| Crystal | Symmetry | Method | Remark | Result |
|---|---|---|---|---|
| Na4Be4AsP3 | I4mm | DFT (r2SCAN) | - | static dielectric constant 12.1 |
| Zr5AlC2 | P-6m2 | DFT (r2SCAN) | - | formation energy -0.66 eV per atom |
| MgZnHfTiN4 | P2/m | RPA@r2SCAN | doubtful: the cell and its end members may not have kept one structure | energy of mixing from Mg2HfTiN4 and Zn2HfTiN4 in the P2/m structure -7.553 meV/atom |
| InAl7N5AsP2 | Pm | HSEsol | - | volume 14.2 Å³ per atom |